* NiCo₂O₃ (nickel cobalt oxide) (P3̄m1), transition: Néel: r2SCAN+U fit to orders, mean field mean-field T_N from exchange constants fitted to magnetic orderings 390 K